DFT results

HgGa2Se3 (P21/m) was studied in HSE, where its HSE06 conduction-band complexity factor equals 4.8, its smallest principal electron effective mass (HSE06) equals 0.18 m0, its min[E_CB2(k) − E_CB1(k)] for k near the CBM (HSE06) equals 0.10 eV, its assured n-type complexity factor calculated with the HSE06 hybrid functional equals 4.8, its assured DOS mass md* for electrons from HSE06 equals 1.12 m0 and its smallest vertical energy difference, up to 5 eV, between the electron band and the next band near the conduction band edge in HSE06 equals 0.10 eV.